## Li₄Mn₃Sn(PO₄)₄ [Pm]
r2SCAN+U results
E above hull: 43 meV/atom
D_calc: 3.59 g/cc
ΔH_f (incl. SOC): -2.432 eV/atom

## Rb₈ThO₆ [R-3]
r2SCAN+rVV10 results
E above hull: 43 meV/atom
E_coh per atom: 3.75 eV/atom
D_calc: 5.10 g/cc
ΔH_f (incl. SOC): -1.749 eV/atom

## Ra₂FeTaO₆ [Fm-3m]
r2SCAN+U results
E above hull: 0.0 meV/atom
D_calc: 9.36 g/cc
ΔH_f (incl. SOC): -2.886 eV/atom

## K₃NdAc₂Se₆ [C2/m]
r2SCAN+rVV10 results
remark: 4f levels left out
E above hull: 7 meV/atom
D_calc: 5.02 g/cc
ΔH_f (incl. SOC): -2.057 eV/atom

## Na₂CdPuS₄ [P2/m]
r2SCAN meta-GGA results
E above hull: 34 meV/atom
E_coh per atom: 3.73 eV/atom
D_calc: 4.96 g/cc
ΔH_f (incl. SOC): -1.446 eV/atom

## CaMnGe₂O₇ [C2]
r2SCAN+U results
E above hull: 84 meV/atom
D_calc: 4.51 g/cc

## RbLiZrS₃ [Cmcm]
r2SCAN meta-GGA results
E above hull: 0.0 meV/atom
E_coh per atom: 4.55 eV/atom
D_calc: 3.34 g/cc

## CaInMoF6 [P-31c]
r2SCAN+U results
E above hull: 93 meV/atom
D_calc: 3.64 g/cc

## UVO₅ [Pbcm]
r2SCAN+U results
E above hull: 0.0 meV/atom
D_calc: 6.63 g/cc
experimental value: density = 6.71 g/cm³ (single crystal, X-ray diffraction)

## TiS₂ (titanium disulfide) [R-3m]
r2SCAN+rVV10 results
E above hull: 27 meV/atom
E_coh per atom: 5.18 eV/atom
D_calc: 2.93 g/cc
experimental value: TiS2 (P-3m1): cohesive energy = 4.94 eV per atom (heats of formation); TiS2 (hexagonal, P-3m1): density = 3.22 g/cm³

## Ba₂GaAsO [P2₁/m]
r2SCAN+rVV10 results
E above hull: 67 meV/atom
E_coh per atom: 4.36 eV/atom
D_calc: 5.38 g/cc

## Cs₂FeO₄ (cesium ferrate) [Pnma]
r2SCAN+U results
E above hull: 45 meV/atom
D_calc: 4.36 g/cc

## CaBePF [P4/nmm]
r2SCAN meta-GGA results
E above hull: 0.0 meV/atom
E_coh per atom: 4.67 eV/atom
D_calc: 2.82 g/cc

## CsInThBr₆ [P-31c]
r2SCAN+rVV10 results
E above hull: 73 meV/atom
E_coh per atom: 3.76 eV/atom
D_calc: 4.34 g/cc
ΔH_f (incl. SOC): -1.682 eV/atom

## TlGeF₅ [C2/c]
r2SCAN meta-GGA results
E above hull: 0.0 meV/atom
E_coh per atom: 3.99 eV/atom
D_calc: 5.64 g/cc
ΔH_f (incl. SOC): -2.478 eV/atom

## RhSnTe [P2₁/c]
r2SCAN meta-GGA results
E above hull: 0.0 meV/atom
E_coh per atom: 4.18 eV/atom
D_calc: 8.55 g/cc
ΔH_f (incl. SOC): -0.520 eV/atom

## YIn₃Te₆ [P2₁/m]
r2SCAN+rVV10 results
E above hull: 80 meV/atom
E_coh per atom: 3.39 eV/atom
D_calc: 6.43 g/cc
ΔH_f (incl. SOC): -0.653 eV/atom

## BaFeAsF [P4/nmm]
r2SCAN meta-GGA results
E above hull: 0.0 meV/atom
E_coh per atom: 4.62 eV/atom
D_calc: 5.75 g/cc

## Sr₂AlWO₆ [I4/mmm]
r2SCAN+U results
E above hull: 15 meV/atom
D_calc: 6.84 g/cc

## Ca₄Ti₄O₁₁ [Pm]
r2SCAN+U results
E above hull: 76 meV/atom
D_calc: 3.88 g/cc

## Na3Pu2Cl8 [C2/m]
r2SCAN+rVV10 results
E above hull: 98 meV/atom
E_coh per atom: 3.90 eV/atom
D_calc: 3.92 g/cc
ΔH_f (incl. SOC): -2.223 eV/atom

## Pa₂AmO₇ [R-3m]
r2SCAN meta-GGA results
E above hull: 21 meV/atom
E_coh per atom: 7.10 eV/atom
D_calc: 10.1 g/cc
ΔH_f (incl. SOC): -3.664 eV/atom

## Gd₂GeO₅ [P2₁/c]
r2SCAN meta-GGA results
E above hull: 0.0 meV/atom
E_coh per atom: 6.36 eV/atom
D_calc: 7.10 g/cc
experimental value: density = 7.07 g/cm³

## beta-B2O3 [Cmc21]
r2SCAN meta-GGA results
E above hull: 11 meV/atom
E_coh per atom: 6.71 eV/atom
D_calc: 3.10 g/cc
experimental value: density = 3.11 g/cm³ (B2O3-II); B2O3 (phase not stated): cohesive energy = 748.81 kcal/mol (single crystal, 0 K)